First-principles data

MgSiTeO6 (P-31c), (10-10) surface, ending in SiO2 (out of SiTeO2) over 2 O, Te (out of SiTeO2) and 2 O
functional: DFT (r2SCAN)
E − E_VBM of occupied surface states: 0.73 eV
empty surface state depth below E_C: 1.95 eV
scalar surface stress ½ Tr f (positive if tensile): -1.8 N/m

hexagonal Hf5Zr (P-62m)
functional: DFT (r2SCAN)
average net Bader charge per Hf atom: -0.09 e
average net Bader charge per Zr atom: 0.50 e

K2Mo3As3 (P-6m2)
functional: r2SCAN+rVV10
Fermi-level DOS projected onto Mo 4d orbitals (per eV per Mo atom): 0.56
Fermi-level DOS projected onto As 4s orbitals (per eV per As atom): 0.008
Fermi-level DOS projected onto As 4p orbitals (per eV per As atom): 0.33

orthorhombic KLi2VS4 (Ama2)
functional: r2SCAN+rVV10
electron effective mass m_n* (density of states): 4.8 m_0
N_C (300 K): 2.6e+20 per cm³
energy difference between the first and second conduction bands: 0.00 eV
m_h: 1.4 m_0
density of states effective mass of holes: 1.3 m_0
effective valence band density of states (300 K): 3.8e+19 per cm³

tetragonal magnesium indium selenide (I422)
functional: HSE12s
calculated band gap: 0.62 eV

Mg2AgGaTe4 (I-42m), +4.5% uniaxial strain along [001]
functional: DFT-PBEsol
calculated smallest direct gap: 1.120 eV

Tb5Ge3C (P63/mcm)
functional: DFT (r2SCAN)
heat of formation: -0.86 eV/atom

monoclinic Lu2WO6 (P2/c)
functional: fully quasi-harmonic phonons in HSE06 (with r2SCAN's k-mesh correction)
average linear thermal expansion coefficient at 300 K (HSE06, full QHA): 8.1 10⁻⁶/K